## cubic CsRb2Bi (space group Fm-3m)
r²SCAN+rVV10 results
formation enthalpy: -0.53 eV atom⁻¹

## cubic Ra2MgReO6 (space group Fm-3m)
DFT (r2SCAN) results
calculated band gap: 0.00 eV

## monoclinic Zn2Si2BN5 (space group C2)
DFT (r2SCAN) results
calculated band gap: 3.64 eV

## ZrW2 (space group Fd-3m)
DFT (r2SCAN) results
lowest optical phonon frequency at Γ (imaginary shown as negative): 141.4 cm-1
electron-phonon coupling constant λ: 0.207
electron mean free path at 300 K: 15.85 nm

## KAlSCl2 (space group Ima2)
hybrid DFT (HSE06) results
calculated direct band gap: 4.92 eV

## ZrSn3S8 (space group R-3m), +1.6% uniaxial strain along [0001]
WC results
effective mass of electrons: 0.53 m_0

## Eu3As2O6 (space group R-3m)
DFT (r2SCAN) results
formation enthalpy: -2.39 eV atom⁻¹

## orthorhombic ordered NiGe0.5Si0.5 (space group Pmm2)
MACE-MPA-0 (machine-learned potential) results
remark: doubtful
lowest optical phonon frequency at Γ (imaginary shown as negative): 117.2 cm-1

## cubic Cs2KIrF6 (space group Fm-3m)
hybrid DFT (HSE06) results
calculated direct band gap: 4.70 eV

## tetragonal copper monoxide (CuO) (space group I41/acd)
DFT (r2SCAN) results
mass per unit volume: 6.79 g/cc
E_coh per atom: 4.06 eV atom⁻¹
experiment: CuO (C2/c): cohesive energy = 744.8 kJ/mol, or 3.86 eV per atom (standard enthalpy of atomisation at 298 K); CuO (monoclinic, C2/c): density = 6.4 g/cm³ (298 K)

## tetragonal Cs2Ag2TiSe4 (space group P42/mcm), lattice parameters set to Cs2Ag2TiS4 values
DFT (PBEsol) results
static dielectric constant κ: 8.3

## hexagonal BaPt (space group P63/mmc)
DFT (r2SCAN) results
mass per unit volume: 9.05 g/cc
energy above the lowest-energy combination of other phases: -43 meV/atom
E_coh per atom: 4.75 eV atom⁻¹
density of states at the Fermi energy: 0.25 per eV per atom